Calculated properties

- Hf₂ZrTiN₄ [C2/m, monoclinic], -1% uniaxial strain along [100]: r2SCAN longest Zr–neighbour distance in the first coordination sphere 2.270 Å, mean transverse strain ε_trans 0.276 %
- HfZrCo₂Zn₂ [Amm2, orthorhombic]: r2SCAN longest Zr–neighbour distance in the first coordination sphere 3.310 Å